Computed values

Ti4SnO10 in P-1
functional: DFT-HSE06
computed VBM–CBM gap: 3.45 eV

YZrNi2 in P21/m
functional: DFT-r2SCAN
average volume per atom: 18.2 Å³ per atom